Computed values

RaPbTeO6 in No. 149; PBEsol; conventional cell volume (9 atoms) 154.4 Å³